- amorphous Hf50Si50 oxynitride with 50% N: r2SCAN+rVV10 (remark: a learned potential made the glass) Cahill-Pohl minimum thermal conductivity at 300 K 1.1 W/(m K), Cahill-Pohl minimum thermal conductivity at high temperature 1.2 W/(m K), longitudinal speed of sound 5.57 km/s, transverse speed of sound 2.99 km/s
- CuMn2Fe3(PO4)6 [P1, #1]: r2SCAN+U energy above hull 75 meV/atom, density 3.56 g/cm³
- Sc2PtAu [Pmc2_1, #26]: r²SCAN volume 19.3 Å³/atom
- cubic ScPtSb (110) grown on tetragonal Si3Ge (112) [diamond structure (110)]: r2SCAN+rVV10 work of separation 2.00 J/m², shortest distance across 2.36 Å, interface dipole -0.76 eV
- RbK3In2I6 [C2/m, #12]: r2SCAN+rVV10 mean Bader basin volume (Rb) 29.6 Å³, mean Bader basin volume (K) 22.9 Å³, mean Bader basin volume (In) 33.8 Å³, mean Bader basin volume (I) 59.1 Å³
- potassium chromium(III) sulfate [P-3, #147]: r2SCAN+U mean electron effective mass 49.00 m_e
- VCrSi4 [C2/m, #12]: r²SCAN states at the Fermi level 0.40 per eV per atom
- anti-NiAs-type niobium mononitride: r2SCAN + spin-orbit coupling (remark: The undoped crystal's own electrons and holes change the coefficient by 10 μV/K or more up to 10²¹ per cm³ at 300 K, up to 10²¹ at 600 K and up to 10²¹ at 900 K, and the second set's often at heavier doping and lower temperature too. Those values hang on the overlap, and on giving electrons and holes the same relaxation time. r2SCAN can close a real gap. HSE06 gives these bands no gap) undoped Seebeck coefficient (300 K) 6 μV/K, undoped Seebeck coefficient (600 K) 12 μV/K, undoped Seebeck coefficient (900 K) 17 μV/K
- TiNb2Si2 [P4/mbm]: r²SCAN wavelength (dip in reflectance) 480 nm, reflectance (dip in reflectance) 45 %
- F-43m ZnSe(100) on I41/a SrWO4(001): r2SCAN+rVV10 with HSE06 band edges valence offset (film less substrate) 3.57 eV, conduction offset (film less substrate) -0.0370 eV
- CuYCl4 [I-4, #82]: r2SCAN+D3(BJ)+SOC volume 26.8 Å³/atom
- MgMnRu2C [P4/mmm, #123]: r²SCAN electrons per atom (filled shells, Mn 3d) 5.5, band centre from the Fermi level (filled shells, Mn 3d) -2.78 eV, electrons per atom (filled shells, Ru 4d) 7.3, band centre from the Fermi level (filled shells, Ru 4d) -2.28 eV, electrons per atom (filled shells, C 2p) 3.3, band centre from the Fermi level (filled shells, C 2p) -5.23 eV